First-principles data

When S4 Se2 Ti1 V2 (space group P$\bar{3}$m1) is calculated with rVV10, the bulk modulus is 38 GPa.